Compound	Symmetry	Theory	Magnetic moment per formula unit [μB]
delta-YH2	Fm-3m	r2SCAN	0.00
orthorhombic AlGaSr2	Amm2	r2SCAN+rVV10	0.00
BaCuS2	Cmce	r2SCAN	0.00
K2NiF4-type ZrBa2S4	-	r2SCAN+rVV10	0.00